Calculated properties

| Formula | Symmetry | Functional | Unit-cell volume (Z = 2) [Å³] |
|---|---|---|---|
| Ir2PdZn4 | No. 139 | optB86b-vdW | 213.3 |